DFT-r2SCAN gives W in the Ru matrix a dγ_SF/dc of -5.800 mJ/m² per at.%, a γSF of the pure metal of 702.062 mJ/m² and a solute misfit volume of 2.283 Å^3.